Calculated properties

epsilon-W2C, wavelength: 633, thickness: 10; DFT-PBEsol; lowest principal plasma energy: 4.98 eV; principal plasma energy ratio ħω_p,mid/ħω_p,max: 0.98; spectral reflectance at 633 nm: 52 %; quasi-static Q_LSPR (−ε_1/ε_2) at 633 nm: 0.00; CIE 1976 lightness (L*): 77; a* (redness/greenness): 0.00
WK12O6 in P-3; DFT-r2SCAN; lowest principal plasma energy: 0.15 eV; principal plasma energy ratio ħω_p,mid/ħω_p,max: 1; integrated solar absorptance A_sol of an optically flat surface: 38 %; luminous transmittance in daylight (10 nm film): 97 %; quasi-static Q_LSPR (−ε_1/ε_2) at 633 nm: 4.16; spectral reflectance at 633 nm: 78 %
WAl2CN2 in P3m1; DFT-r2SCAN; lowest principal plasma energy: 0.02 eV; principal plasma energy ratio ħω_p,mid/ħω_p,max: 1; integrated solar absorptance A_sol of an optically flat surface: 61 %; quasi-static Q_LSPR (−ε_1/ε_2) at 555 nm: 0.00; spectral reflectance at 555 nm: 17 %
Nb4Ta4Ba7CsO24 in P4mm; DFT-r2SCAN; lowest principal plasma energy: 3.48 eV; principal plasma energy ratio ħω_p,mid/ħω_p,max: 1; integrated solar absorptance A_sol of an optically flat surface: 44 %; luminous transmittance in daylight (10 nm film): 97 %; quasi-static Q_LSPR (−ε_1/ε_2) at 633 nm: 1.91; spectral reflectance at 633 nm: 62 %